DFT-r2SCAN gives LuSc2Ir3 (space group Cmmm) (no spin) a volume of 17.2 Å³ per atom.
DFT-PBEsol predicts that the (10-10) surface of Mg3Sc3CuGe2 (space group P-62m) (12.1 Å film) has a work function of 3.29 eV.
DFT-HSE06 gives triclinic LuMg(NO3)5 (space group P1) a net moment of 0.00 μB per atom.
DFT-r2SCAN predicts that orthorhombic Zr3AuS (space group Cmcm) has a permittivity at 633 nm (ε1) of -2.2 and a permittivity at 633 nm (ε2) of 20.
r2SCAN+SOC predicts that orthorhombic NaBi3O4At2 (space group Amm2) has a valence spin splitting of 0.00 meV, a conduction spin splitting of 340 meV and a conduction spin splitting coefficient α of 2.5 eV Å.
DFT-r2SCAN predicts that orthorhombic Rh3Te2 (space group Cmcm) has a states at Fermi level with spin-orbit coupling of 0.63 per eV per atom.
r2SCAN+rVV10 shifted to the HSE06 gap gives monoclinic Na3Nd2ErTe6 (space group C2/m) a refractive index at 589 nm (perpendicular to the ab plane) of 2.78, a refractive index at 589 nm (along b) of 3.11 and a refractive index at 589 nm (along a) of 3.12.
DFT-r2SCAN gives orthorhombic BaGa2B2O7 (space group Cmcm) an electron Frohlich coupling of 2.36, an electron polaron binding of 130 meV, an electron polaron mass of 0.70 m_e and a mean longitudinal polar phonon of 53 meV.
DFT-r2SCAN predicts that orthorhombic Zn2PdO4 (space group Imma) (at 600 K) has a lattice thermal conductivity (a) of 6.0 W/(m K), a lattice thermal conductivity (b) of 9.6 W/(m K) and a lattice thermal conductivity (c) of 6.5 W/(m K).
OFR2 predicts that Ta2NbRu (space group P4/mmm) (-0.75% biaxial strain in the (100) plane) has a calculated band gap of 0.00 eV.
DFT-r2SCAN gives orthorhombic TiMoAl2Si2 (space group F222) a shear modulus of 89 GPa and a Young's modulus of 224 GPa.
DFT-r2SCAN gives monoclinic KAg3Se2 (space group C2/m) an electron density of states mass of 0.16 m_e, an effective density of conduction states at 300 K of 1.6e+18 per cm³, a distance to the next conduction band of 1.23 eV, a hole mass of 0.75 m_e, a hole density of states mass of 2.1 m_e and an effective density of valence states at 300 K of 7.9e+19 per cm³.